First-principles data

Formula  Symmetry  Functional  Remark  Result
HfSi$_6$CGe$_6$  Cm  GGA-PBEsol  -  unit cell volume 529.4 Å³; number of formula units Z 2; volume per atom 18.91 Å³
BaMnO$_2$  Cmcm  MACE-MPA-0 (machine-learned potential)  doubtful: it relaxed to a cell whose proportions differ from the given one's by over 8%  unit cell volume 288.3 Å³; number of atoms in the cell 16; volume per atom 18.02 Å³
TaWMoN$_3$  P3m1  GGA-PBEsol  -  volume of the unit cell (Z = 1) 61.44 Å³
Sm3BeCrS7  P63  r²SCAN  -  cell volume V (24 atoms) 498.5 Å³
Ga$_8$SbBr$_8$Cl$_7$  P2  rev-vdW-DF2  -  volume of the unit cell (24 atoms) 726.5 Å³
Ir4Pt5  I4/mmm  GGA-PBEsol  -  unit cell volume (Z = 2) 263.1 Å³
C16H15N3  P-1  r²SCAN+D4  -  volume of the conventional unit cell 606.6 Å³; number of atoms in the cell 68; volume per atom 8.920 Å³
K$_2$CuHgI$_5$  Fmm2  GGA-PBEsol  -  volume of the conventional unit cell (36 atoms) 1489 Å³
Na$_4$AlNH$_4$  R3m  r²SCAN+rVV10  -  unit cell volume (hexagonal axes, Z = 6) 732.0 Å³
Ba$_4$PdCuZn$_2$  P$\bar{6}$m2  r²SCAN  -  unit-cell volume (8 atoms) 304.4 Å³; volume per atom 38.05 Å³
Mg2CdS3  Cc  GGA-PBEsol  -  unit cell volume (Z = 4) 557.4 Å³
TiNiCu  I4mm  GGA-PBEsol  -  volume of the unit cell (6 atoms) 74.68 Å³